{"compound": "Im-3m Cr(110) on C2/m Sc2Si2O7(010)", "method": "r2SCAN+rVV10", "shortest distance across [Å]": 2.04, "interface dipole [eV]": 1.84}
{"compound": "TiSb₂(110)/MgMoN₂(101̄4) junction", "method": "r2SCAN+rVV10", "shortest distance across [Å]": 1.96, "interface dipole [eV]": 0.86}
{"compound": "tetragonal MoO₂(101)/TeO₂(100) junction", "method": "r2SCAN+rVV10", "shortest distance across [Å]": 1.70, "interface dipole [eV]": -0.29}
{"compound": "Mg₃BN₃(101̄2)/Ca₂ZnN₂(001) junction", "method": "r2SCAN+rVV10", "shortest distance across [Å]": 2.04}